DFT results

## CrGa4 [Pnnm]
PBEsol+DMFT at 600 K with a fixed double counting results
magnetic-ion contribution to the states at the poorer edge of the DMFT gap (0 if there is no gap or a wide band sets it): 0.00 %